Computed values

crystal & space group & method & result \\
\hline
V$_2$NiSe$_4$ & C2/m & r²SCAN+rVV10 & shear elastic modulus 47 GPa; Young's modulus (Y) 117 GPa \\
CaSc4Al5 & P4/mmm & DFT (r2SCAN) & shear elastic modulus 41.3 GPa; Young's modulus (Y) 103 GPa; Poisson's ratio ν 0.25; mass density 2.91 g cm⁻³; bulk modulus (K) 69.2 GPa; elastic anisotropy (universal index) 5.9 \\
Sn$_2$MgO$_3$ & Pnma & DFT (r2SCAN) & shear elastic modulus 34.0 GPa; Young's modulus (Y) 83.9 GPa; Poisson's ratio ν 0.23; mass density 5.47 g cm⁻³; bulk modulus (K) 47.1 GPa; elastic anisotropy (universal index) 2.0 \\
Sn$_8$CuSrBa$_6$O$_{24}$ & Amm2 & DFT (PBEsol) & shear elastic modulus 83 GPa; Young's modulus (Y) 210 GPa \\
C$_{32}$H$_{24}$Br$_4$N$_8$O$_{10}$Zn & P$\bar{1}$ & r²SCAN+rVV10 & shear elastic modulus 8.6 GPa; Young's modulus (Y) 22.5 GPa; Poisson's ratio ν 0.31; mass density 2.13 g cm⁻³; bulk modulus (K) 16.7 GPa; elastic anisotropy (universal index) 5.3 \\
Ga$_2$SrGe$_2$O$_8$ & P2$_1$/c & DFT (r2SCAN) & shear elastic modulus 29.1 GPa; Young's modulus (Y) 76.8 GPa; Poisson's ratio ν 0.32; mass density 4.33 g cm⁻³; bulk modulus (K) 69.2 GPa; elastic anisotropy (universal index) 0.60 \\
Zn$_7$AuY$_2$ & P$\bar{4}$m2 & DFT (r2SCAN) & shear elastic modulus 23.5 GPa; Young's modulus (Y) 64.8 GPa; Poisson's ratio ν 0.38; mass density 7.67 g cm⁻³; bulk modulus (K) 89.0 GPa; elastic anisotropy (universal index) 2.1 \\
K2PbO3 & P63/mcm & DFT (r2SCAN) & shear elastic modulus 33.5 GPa; Young's modulus (Y) 86.6 GPa; Poisson's ratio ν 0.29; mass density 5.70 g cm⁻³; bulk modulus (K) 67.9 GPa; elastic anisotropy (universal index) 0.83 \\
Cr$_4$SeS$_5$ & C2 & r²SCAN+rVV10 & shear elastic modulus 62 GPa; Young's modulus (Y) 155 GPa \\
Sr2Co2As2N & C2/m & DFT (r2SCAN) & shear elastic modulus 38.2 GPa; Young's modulus (Y) 95.5 GPa; Poisson's ratio ν 0.25; mass density 5.73 g cm⁻³; bulk modulus (K) 63.4 GPa; elastic anisotropy (universal index) 0.90 \\
CrY$_6$Ge$_2$S$_{14}$ & P1 & DFT (r2SCAN) & shear elastic modulus 29.1 GPa; Young's modulus (Y) 75.8 GPa; Poisson's ratio ν 0.30; mass density 4.03 g cm⁻³; bulk modulus (K) 61.4 GPa; elastic anisotropy (universal index) 2.3 \\
Y3Au4Al7 & C2/m & DFT (r2SCAN) & shear elastic modulus 61.8 GPa; Young's modulus (Y) 155 GPa; Poisson's ratio ν 0.26; mass density 7.75 g cm⁻³; bulk modulus (K) 107 GPa; elastic anisotropy (universal index) 0.16 \\
dicesium potassium hexacyanoferrate(III) & P2$_1$/c & DFT (r2SCAN) & shear elastic modulus 5.4 GPa; Young's modulus (Y) 14.6 GPa; Poisson's ratio ν 0.36; mass density 2.47 g cm⁻³; bulk modulus (K) 16.6 GPa; elastic anisotropy (universal index) 0.91 \\
InCs$_5$Te$_3$ & P1 & DFT (r2SCAN) & shear elastic modulus 5 GPa; Young's modulus (Y) 12 GPa \\
Pt$_2$HfMg & Fm$\bar{3}$m & DFT (r2SCAN) & shear elastic modulus 46.1 GPa; Young's modulus (Y) 127 GPa; Poisson's ratio ν 0.38; mass density 14.5 g cm⁻³; bulk modulus (K) 171 GPa; elastic anisotropy (universal index) 1.6 \\
Ga$_2$InLa$_2$ & P4/mbm & DFT (r2SCAN) & shear elastic modulus 31 GPa; Young's modulus (Y) 79 GPa \\